{"compound": "LiTiVO₄", "space_group": "P4₁22, no. 91", "system": "element: Li", "method": "r²SCAN", "average binding energy of interstitial Li [eV per atom]": 1.69, "average Li insertion potential vs. Li metal [V]": 1.69, "relative volume change on filling with lithium [%]": -0.8, "lithium uptake in atoms per formula unit": 1, "energy above competing phases after full Li insertion [meV atom⁻¹]": -15}
{"compound": "MnV2O7", "space_group": "C2", "system": "element: Li", "method": "r2SCAN+U", "average binding energy of interstitial Li [eV per atom]": 4.14, "average Li insertion potential vs. Li metal [V]": 4.14, "relative volume change on filling with lithium [%]": 7.7, "lithium uptake in atoms per formula unit": 1, "energy above competing phases after full Li insertion [meV atom⁻¹]": -7}